crystal	space group	theory	volume of the unit cell [Å³]	number of formula units Z
hexagonal Y₃Cu₂In₃	P6̄2m	PBEsol	177.1	1